With r²SCAN, we obtain for SrCo2CuO4 (space group P4/mmm) (remark: doubtful) a volume of the conventional unit cell of 107.2 Å³ and a number of formula units Z of 1.
Calculations on CrB-type YSi with r²SCAN yield a cell volume V (Z = 4) of 173.8 Å³.
Calculations on B3AlP2As2 (space group R3m) with PBEsol yield a cell volume (hexagonal axes, Z = 3) of 342.9 Å³.
Calculations on PtZn7Ag (space group Fmm2) with HISS yield a unit cell volume of 529.6 Å³ and a number of formula units Z of 4.
Calculations on Hf2WO7 (space group P-1) with PBE yield a unit cell volume of 254.2 Å³, a number of atoms in the cell of 20 and a volume per atom of 12.71 Å³.
Calculations on NaAcSe2 (space group R-3m) with r²SCAN+rVV10 yield a volume of the conventional unit cell (hexagonal axes, 12 atoms) of 359.9 Å³.
Calculations on Rb3Pr2SmO6 (space group C2/m) with r²SCAN yield a volume of the conventional unit cell of 454.3 Å³ and a number of atoms in the cell of 24.
With r²SCAN+U, we obtain for KTi2F7 (space group Amm2) a volume of the unit cell of 245.6 Å³ and a number of atoms in the cell of 20.
Calculations on LiBeN (space group P21/c) with PBEsol yield a unit cell volume of 100.6 Å³ and a number of atoms in the cell of 12.
Calculations on Y6Bi2SbO6 (space group Fmmm) with r²SCAN yield a conventional cell volume of 1200 Å³ and a number of atoms in the cell of 60.
Calculations on CaHfNi2Sb2 (space group P-4m2) with r²SCAN yield a unit cell volume of 119.5 Å³ and a number of atoms in the cell of 6.
Calculations on CBrN (space group Imm2) with rVV10 yield a conventional cell volume of 138.2 Å³ and a number of atoms in the cell of 6.
Calculations on Ga5Al3Se8 (space group P3m1) with PBE+D3(BJ) yield a cell volume of 392.5 Å³ and a number of formula units Z of 1.
Calculations on ZrSnO4 (space group Cmmm) with r²SCANh yield a unit cell volume (12 atoms) of 148.9 Å³.
With r²SCAN, we obtain for MgCoGe (space group P4/nmm) a cell volume (6 atoms) of 90.96 Å³.
Calculations on ZnIn2 (space group I4/mcm) with AM05 yield a volume of the unit cell (12 atoms) of 258.9 Å³ and a volume per atom of 21.58 Å³.
With AM05, we obtain for Zr2TiAuN (space group P4/mmm) a conventional cell volume of 79.91 Å³, a number of formula units Z of 1 and a volume per atom of 15.98 Å³.
With EAM (force field), we obtain for Fe4Ni5 (space group I4/mmm) a unit cell volume of 188.7 Å³ and a number of atoms in the cell of 18.
Calculations on γ-TiCu (space group P4/nmm) with EAM (force field) yield a unit cell volume (4 atoms) of 59.38 Å³.
Calculations on Sc37Si30S7 (space group Immm) with r²SCAN yield a cell volume of 2689 Å³, a number of formula units Z of 2 and a volume per atom of 18.17 Å³.
Calculations on Hf2PbC MAX phase with r²SCAN+rVV10 yield a volume of the conventional unit cell (Z = 2) of 142.0 Å³.
Calculations on dolomite CaMg(CO3)2 with BEEF-vdW yield a unit-cell volume (hexagonal axes, 30 atoms) of 335.7 Å³.
Calculations on CaNiN (space group P42/mmc) with r²SCAN yield a conventional cell volume of 87.54 Å³ and a number of atoms in the cell of 6.
With r²SCAN+U, we obtain for Ni2Pd3Au2O8 (space group P-1) a cell volume V (Z = 1) of 207.8 Å³.